Simulation summary

Within r²SCAN, monoclinic Sr2GeS4 (P21/m) is found to have a cell volume (14 atoms) of 355.3 Å³.
monoclinic Ag2Cu5 (C2/c) was studied in r²SCAN, where its cell volume V equals 370.4 Å³, its number of atoms in the cell equals 28 and its volume per atom equals 13.23 Å³.
Within PBEsol, TaSn (P213) is found to have a unit cell volume of 156.4 Å³ and a number of formula units Z of 4.
CuPt-ordered InAlP2 (R3m) was studied in r²SCAN, where its conventional cell volume (hexagonal axes) equals 276.4 Å³, its number of formula units Z equals 3 and its volume per atom equals 23.03 Å³.
Within PBEsol, cubic FeSc3N (Pm-3m) is found to have a unit cell volume of 80.42 Å³ and a number of formula units Z of 1.
Within PET-OMat-S (machine-learned potential), trigonal In3AlGa2N6 (P31m) is found to have a cell volume V of 164.2 Å³ and a number of formula units Z of 1.
Within PET-MAD-S 1.6 (machine-learned potential), monoclinic SrHfSb6 (Cm) is found to have a cell volume of 460.3 Å³, a number of atoms in the cell of 16 and a volume per atom of 28.77 Å³.
Within Stillinger-Weber (force field), triclinic CdHg3S3Se (P1) is found to have a volume of the unit cell of 206.0 Å³, a number of formula units Z of 1 and a volume per atom of 25.75 Å³.
Within r2SCAN+rVV10, tetragonal LaBeSiSb (P4/nmm) is found to have a cell volume V (Z = 2) of 174.6 Å³ and a volume per atom of 21.83 Å³.
Within r²SCAN, LaAgGa2Al (I-4m2) is found to have a unit cell volume of 204.7 Å³ and a number of atoms in the cell of 10.
orthorhombic Mg5Zr2Ta2 (Immm) was studied in PBEsol, where its cell volume V equals 375.7 Å³, its number of atoms in the cell equals 18 and its volume per atom equals 20.87 Å³.
Within r²SCAN, tetragonal K2ICl (P4/mmm) is found to have a cell volume V (4 atoms) of 153.1 Å³.
NbSiO4 (Cmmm) was studied in PBE, where its unit cell volume equals 118.6 Å³, its number of atoms in the cell equals 12 and its volume per atom equals 9.882 Å³.
hexagonal Ni2SnBi (P-6m2) was studied in PBEsol, where its conventional cell volume equals 212.9 Å³ and its number of atoms in the cell equals 12.
Within PET-MAD-S 1.6 (machine-learned potential), monoclinic Ti2V2CN3 (Pm) is found to have a unit cell volume of 73.57 Å³ and a number of formula units Z of 1.
NaCaSbCl6 (P312) was studied in r²SCAN, where its volume of the unit cell (Z = 1) equals 251.1 Å³.
monoclinic Ca2Mg4AsN3 (Cm) was studied in PET-MAD-S 1.6 (machine-learned potential), where its cell volume (Z = 2) equals 311.4 Å³.
LiGeNO (R3m) was studied in SevenNet-l3i5 (machine-learned potential), where its unit cell volume (hexagonal axes, 12 atoms) equals 133.4 Å³ and its volume per atom equals 11.12 Å³.
Within GFN1-xTB (tight binding), zinc-blende gallium(III) arsenide is found to have a volume of the conventional unit cell (8 atoms) of 192.7 Å³ and a volume per atom of 24.09 Å³.
Within PBEsol, monoclinic Sr3Cd2P4 (C2/m) is found to have a cell volume V (18 atoms) of 430.4 Å³ and a volume per atom of 23.91 Å³.
tetragonal TaNbRuRh (I-4m2) was studied in r²SCAN, where its cell volume (8 atoms) equals 125.8 Å³.
MgRh3Zn4 (P4/mmm) was studied in r²SCAN, where its unit cell volume (Z = 1) equals 110.6 Å³.
monoclinic In2AlGa3Se6 (Cm) was studied in HSE06+D3, where its unit cell volume (24 atoms) equals 646.2 Å³ and its volume per atom equals 26.92 Å³.
Within r²SCAN, cubic AuHg3 (Pm-3m) is found to have a unit cell volume of 87.32 Å³, a number of atoms in the cell of 4 and a volume per atom of 21.83 Å³.
Within HSE06, monoclinic Ba2SrNiO4 (C2/c) is found to have a unit cell volume of 559.0 Å³ and a number of atoms in the cell of 32.
orthorhombic Ba3AlAs3 (Pnma) was studied in r2SCAN+rVV10, where its unit cell volume equals 893.2 Å³, its number of formula units Z equals 4 and its volume per atom equals 31.90 Å³.
orthorhombic Ni5PdSi3 (Amm2) was studied in HSEsol, where its cell volume equals 200.7 Å³, its number of atoms in the cell equals 18 and its volume per atom equals 11.15 Å³.
Within r2SCAN+U, Li2Co3O5 (P-1) is found to have a cell volume V (20 atoms) of 165.8 Å³.
Within r2SCAN+rVV10, monoclinic Ba2GdAg5Se6 (C2/m) is found to have a unit-cell volume (Z = 2) of 710.6 Å³.
trigonal MgCd5S6 (P3m1) was studied in PBEsol, where its conventional cell volume (Z = 1) equals 292.2 Å³.
Within r2SCAN+rVV10, rhombohedral CaIn2Te4 (R-3m) is found to have a volume of the unit cell (hexagonal axes) of 763.4 Å³ and a number of formula units Z of 3.
Within PET-OMat-S (machine-learned potential), hexagonal Li9Si4 (P63/mmc) is found to have a unit-cell volume (26 atoms) of 386.9 Å³.